First-principles data

compound, symmetry, case, theory, direction-averaged surface stress (tensile positive) [N/m]
tin telluride (Sn5Te6), R-3m, "(10-11) face, outermost layer a half-occupied layer of Sn, subsurface Te, Te, Sn, Te and Sn", r2SCAN+rVV10, 0.6